DFT results

Al4PN3 [P-43m] was studied in r2SCAN meta-GGA, where its unit cell volume (Z = 1) equals 100.8 Å³.
Sc2Ti [P6/mmm] was studied in optB86b-vdW, where its volume of the conventional unit cell equals 62.07 Å³, its number of atoms in the cell equals 3 and its volume per atom equals 20.69 Å³.
Within PBE+U, La4CuFe3O12 [P-1] is found to have a unit cell volume (Z = 1) of 247.6 Å³ and a volume per atom of 12.38 Å³.
Within PET-OMat-S (machine-learned potential), Tl2Au2Se3S [Amm2] is found to have a unit cell volume of 448.7 Å³, a number of atoms in the cell of 16 and a volume per atom of 28.04 Å³.
Within r2SCAN meta-GGA, Nb3Cu2Bi2 [P4/mmm] is found to have a volume of the conventional unit cell (Z = 1) of 148.1 Å³.
Within r2SCAN meta-GGA, InWO4 [P-3m1] is found to have a volume of the unit cell of 219.7 Å³, a number of formula units Z of 2 and a volume per atom of 18.31 Å³.
Within HSE06 hybrid DFT, RbScTe2 [R-3m] is found to have a volume of the unit cell (hexagonal axes) of 410.1 Å³ and a number of formula units Z of 3.
Within r2SCAN+rVV10, MgGeS2 [P63mc] is found to have a volume of the conventional unit cell (8 atoms) of 180.8 Å³ and a volume per atom of 22.60 Å³.
AgGaTe2 [P21/c] was studied in r2SCAN meta-GGA, where its cell volume V equals 481.0 Å³ and its number of formula units Z equals 4.
Within r2SCAN+U, NaNi2O4 [P21/m] is found to have a unit cell volume (14 atoms) of 153.4 Å³.
ScW2O6 [Pc] was studied in r2SCAN+U, where its volume of the conventional unit cell equals 210.4 Å³ and its number of atoms in the cell equals 18.
Within SevenNet-l3i5 (machine-learned potential), Y2Ir2O7 [Fd-3m] is found to have a cell volume of 1082 Å³, a number of formula units Z of 8 and a volume per atom of 12.30 Å³.
K5AlO4 [I222] was studied in r2SCAN meta-GGA, where its unit cell volume equals 383.2 Å³ and its number of atoms in the cell equals 20.
Y2Ni2Ga [Immm] was studied in r2SCAN meta-GGA, where its unit cell volume (Z = 2) equals 183.5 Å³.
Cu5Au2Ga [I4/mmm] was studied in r2SCAN meta-GGA, where its unit-cell volume equals 213.6 Å³, its number of atoms in the cell equals 16 and its volume per atom equals 13.35 Å³.
Within rev-vdW-DF2, MnFeSe2F2 [Pm] is found to have a cell volume (Z = 1) of 99.86 Å³.
Within r2SCAN meta-GGA, CaBeGe [P63/mmc] is found to have a volume of the unit cell of 116.0 Å³ and a number of formula units Z of 2.
Within LAK, AgAl [P4/mmm] is found to have a volume of the conventional unit cell (2 atoms) of 35.10 Å³ and a volume per atom of 17.55 Å³.
C30H30CoF6N6O2 [P-1] was studied in r2SCAN+rVV10, where its unit cell volume equals 714.8 Å³ and its number of atoms in the cell equals 75.
NiCu [I41/amd] was studied in EAM (force field), where its cell volume (Z = 4) equals 90.71 Å³.
Sc5ZrPd6 [Immm] was studied in r2SCAN meta-GGA, where its conventional cell volume equals 433.4 Å³ and its number of atoms in the cell equals 24.
Pb2GeSn [R3m] was studied in DFT (PBEsol), where its unit-cell volume (hexagonal axes, 12 atoms) equals 417.6 Å³.
Within r2SCAN+rVV10, CSi3O8 [P3m1] is found to have a cell volume of 179.6 Å³, a number of atoms in the cell of 12 and a volume per atom of 14.97 Å³.
Within AM05, RbCaSbBr6 [P-31m] is found to have a unit cell volume (18 atoms) of 710.9 Å³.